crystal, space group, theory, remark, total spin moment [μB/formula unit]
Li3AuMn2O4, #70, r²SCAN, -, 0.00
CoBr2, P-3m1, PBE0, in its own antiferromagnetic order, 0.00
MnSn2, Pnnm, HSE, not the ground state; doubtful: it relaxed to a cell whose proportions differ from the given one's by over 8%, 3.80
Ru2Rh3Co3, #156, r²SCAN, another spin order may be lower, 7.37
K2NaSb, #63, r²SCAN+rVV10, -, 0.00
Li4ON2, Imm2, r²SCAN, -, 0.00
CaSb2, Cmcm, GGA-PBEsol, -, 0.00
Li5ScO4, P2/m, r²SCAN, -, 0.00
Mg3HfTi2Cu6, #65, GGA-PBEsol, another spin order may be lower, 1.13
FeNbO4, Pna21, r²SCAN+U, -, 0.00
La2Mg5Ag3, Cmc21, r²SCAN+rVV10, -, 0.00
Hg3SiO2F6, P-3m1, HSE06+D3, -, 0.00
PbHf2O5, #38, GGA-PBE, -, 0.00
W2TcAsSe5, #8, optB86b-vdW, -, 0.00
Sb2RuFeO6, #25, r²SCAN, another spin order may be lower, 4.64
Ba5In4Bi5, P4nc, r²SCAN+rVV10, -, 0.00
CsRb3MnO4, #2, PBE+U, another spin order may be lower, 3.00
KMnCl3, Pm-3m, HISS, -, 0.00
Ti2AlN, P63/mmc, r²SCAN, -, 0.00
CaTb2S4, #122, r²SCAN, 4f moments left out, 0.00
Mg2Cr2O7, #12, GGA-PBEsol, -, 2.00
Rb2NaAu3As2, #11, r²SCAN+rVV10, -, 0.00
rock-salt lanthanum arsenide, #225, GGA-PBE, -, 0.00
Li2RhGe, #225, r²SCAN, -, 0.00